We ran r²SCAN with HSE06 band edges on H(i) in ZrP2S6 (space group P42/m) (in the growth that favours it most) and found that its formation energy with the Fermi level at midgap is 1.20 eV.
We ran r²SCAN+rVV10 with HSE06 band edges on trigonal TiS2(0001) on a trigonal AlAsO4(0001) substrate and found that its Ev(film) - Ev(substrate) is 2.94 eV and its Ec(film) - Ec(substrate) is -2.68 eV.
We ran BEEF-vdW, with its ensemble's spread on α-stannous oxide and found that its ΔEf is -1.31 eV per atom. Measurements on it find a formation enthalpy of -1.48 eV/atom (single crystal, 298 K).
We ran r2SCAN on intermetallic ScPtZn2 (space group Fm-3m) and found that its σ_abs/V for a small spherical nanoparticle in water at λ = 400–700 nm is 20 μm²/μm³ and its σ_abs/V for a small spherical nanoparticle in water at λ = 700–1350 nm is 8.6 μm²/μm³.
We ran r2SCAN on intermetallic Ba8Sn2Bi (space group C2/m) and found that its single-crystal elastic constant C11 is 22.1 GPa, its single-crystal elastic constant C12 is 12.8 GPa, its single-crystal elastic constant C13 is 9.8 GPa, its single-crystal elastic constant C22 is 33.8 GPa, its single-crystal elastic constant C23 is 14.2 GPa and its single-crystal elastic constant C33 is 25.2 GPa.
When SiAsS (space group P-1) is calculated with HSE06+D3, the highest Γ-point phonon frequency without LO–TO splitting (HSE06) is 563 cm⁻¹, the HSE06 Raman efficiency of the most intense line between 150 and 450 cm⁻¹ is 1790.3 10⁻⁹ per cm and steradian, the area of the most intense Raman band in the 150–450 cm⁻¹ range as a percentage of the full-spectrum area (HSE06) is 22 % and the total Raman scattering efficiency in the 150–450 cm⁻¹ range (HSE06, LO modes excluded) is 6779.1 10⁻⁹ per cm and steradian.
We ran r2SCAN on BaIn2(P2O7)2 (space group C2/c) and found that its Ba-site Vzz is 9.67 ×10²¹ V/m², its Ba-site field-gradient asymmetry parameter is 0.09, its Ba NQCC (absolute value) is 55.2 MHz and its highest ν_NQR(Ba) is 27.6 MHz.
When Ge3SbTe6 (space group P21/m) is calculated with r²SCAN+rVV10, the total DOS at the Fermi energy calculated with SOC is 0.26 per eV per atom.
When FeSbSe (space group P21/c) is calculated with r2SCAN, the hull distance is 137 meV per atom, the cohesive energy of the solid is 3.38 eV per atom, the calculated density is 7.90 g/cm3 and the formation energy with SOC is -0.135 eV per atom. Experimentally, it has a density of 7.65 g/cm³ (arsenopyrite type, 298 K, X-ray density).
When Eu2O2Cl (space group P-3m1) is calculated with r2SCAN, the ΔEf is -3.18 eV per atom.
We ran r²SCAN+U and HSE06 on rubidium hexafluorocobaltate(III) (space group C2/m) and found that its frequency of the most intense IR-active phonon is 477 cm⁻¹, its maximum IR mode intensity is 457 km/mol, its summed IR intensity ΣI_IR is 1957 km/mol and its highest LO frequency of the IR-active modes is 541 cm⁻¹.
We ran r²SCAN with HSE06 band edges on vanadium substituting for Zn in Zn2OS (space group I-42d) (in the growth that favours it most) and found that its formation energy in the 0 charge state with the Fermi level at the valence band maximum is 1.96 eV.
When C6H8Cu2Mo3N6O10 (space group P-1) is calculated with r²SCAN+rVV10, the bulk elastic modulus is 29 GPa.
When the (131) surface of CaPdPt2O6 (space group Cmmm) (ending in O over CaPtO2, from the bulk band edges) is calculated with r2SCAN, the valence band maximum below the vacuum level is 5.36 eV.
When defect chalcopyrite cadmium thiogallate is calculated with r2SCAN, the shear modulus μ is 23.2 GPa, the Young's modulus E is 59.2 GPa, the Poisson's ratio σ is 0.27, the calculated density is 3.95 g/cm3, the hydrostatic bulk modulus is 43.5 GPa and the universal anisotropy index (5G_V/GR + KV/KR − 6) is 1.2. Experiment gives it a density of 4.03 g/cm³ (defect chalcopyrite).
We ran r²SCAN+U on Cs2U(PO4)2 (space group P-3m1) and found that its atomic volume is 20.5 Å³ per atom.
When Cl(O) (4-fold site) in orthorhombic perovskite sodium uranate(V) (1 in 24) is calculated with PBEsol+U, the computed maximum bandgap in the neighbourhood of the Fermi energy is 2.003 eV and the computed gap between the highest occupied and lowest unoccupied levels is 0.116 eV.
When the cubic SiGe(110)/monoclinic Al2O3(100) interface is calculated with r²SCAN+rVV10, the ideal work of separation is 0.281 J/m², the smallest cross-interface atomic separation is 1.70 angstrom and the interfacial dipole energy is 0.787 eV.
When intermetallic V5Mo (space group P-3m1) (+1.2% biaxial strain in the (0001) plane) is calculated with HISS (remark: doubtful: it relaxed to a cell whose proportions differ from the given one's by over 8%), the lowest zone-center optical phonon frequency (negative if imaginary) is 133.8 cm⁻¹.
We ran AM05 on Rb2CdF2Cl2 (space group I4/mmm) (at 6 GPa) (remark: without LO-TO splitting) and found that its highest Γ-point phonon frequency is 408 cm⁻¹.
We ran PET-MAD-S 1.6 (machine-learned potential) on Ga2AlAsN2 (space group P3m1) (remark: without LO-TO splitting) and found that its highest Γ-point phonon frequency is 655 cm⁻¹.
We ran r²SCAN+U on vanadium(III) oxyfluoride (space group Pnma) and found that its number of 3d electrons per vanadium atom in filled states is 3.0, its occupied V 3d band centre relative to the VBM is -2.44 eV, its number of 2p electrons per oxygen atom in filled states is 5.0, its occupied O 2p band centre relative to the VBM is -4.26 eV, its number of 2p electrons per fluorine atom in filled states is 5.6 and its occupied F 2p band centre relative to the VBM is -6.08 eV.
We ran r2SCAN on LaMg2VN4 (lanthanum magnesium vanadium nitride) (space group Pmn21) (remark: signs depend on the cell's orientation) and found that its electro-optic tensor element r33 is 5.03 pm/V, its electro-optic tensor element r51 is -2.05 pm/V, its electro-optic tensor element r13 is -1.27 pm/V, its electro-optic tensor element r42 is -0.82 pm/V and its electro-optic tensor element r23 is -0.73 pm/V.
We ran G₀W₀@r²SCAN on intermetallic Co2Al3 (space group I4/mmm) and found that its hot-electron lifetime at 2 eV (G0W0) is 9.9 fs, its electron inelastic mean free path λ at 2 eV in the G0W0 approximation is 5.2 nm, its electron inelastic mean free path λ at 5 eV in the G0W0 approximation is 2.7 nm, its G0W0 hole lifetime at 2 eV is 8.0 fs and its G0W0 hole inelastic mean free path at 2 eV is 1.0 nm.
When LiBaB3S6 (space group Cc) is calculated with r2SCAN, the bulk elastic modulus is 23 GPa.
We ran r²SCAN+rVV10 on BaEuMgSb2 (barium europium magnesium antimonide) (space group Cmc21) and found that its transport spin polarization Pt is 77 %.
When BaCr(PO4)2 (space group C2/m) is calculated with r²SCAN+U, the shear modulus μ is 46.7 GPa, the Young's modulus E is 116 GPa, the Poisson's ratio σ is 0.24, the calculated density is 3.97 g/cm3, the hydrostatic bulk modulus is 64.3 GPa and the universal anisotropy index (5G_V/GR + KV/KR − 6) is 0.69.
We ran HSE06 on La(CN2)Cl (space group P21/m) and found that its computed lowest direct bandgap is 5.06 eV and its computed electronic band gap Eg with SOC included is 4.67 eV.
We ran r2SCAN on CaPdZnSn2 (space group I-4m2) and found that its Ca-site Vzz is 0.39 ×10²¹ V/m², its Ca-site field-gradient asymmetry parameter is 0.00, its Ca NQCC (absolute value) is 0.385 MHz, its highest ν_NQR(Ca) is 0.082 MHz, its Zn-site Vzz is -0.74 ×10²¹ V/m² and its Zn-site field-gradient asymmetry parameter is 0.00.
When Ba7TiN6 (space group Pbcn) is calculated with r2SCAN, the computed lowest direct bandgap is 1.60 eV.
When Na2AlBO4 (space group I-4) is calculated with LDA, the ΔEf is -2.65 eV per atom.
We ran r2SCAN on the Mössbauer signal from 155Gd nuclei in GdLuCu2Ge2 (gadolinium lutetium copper germanide) (space group P3m1) and found that its Gd Mössbauer isomer shift with respect to a source in SmPd3 is 0.51 mm/s, its quadrupole coupling eQV_zz at the Gd site is -1.09 mm/s, its Gd-site Vzz is -2.48 ×10²¹ V/m² and its Gd-site field-gradient asymmetry parameter is 0.00.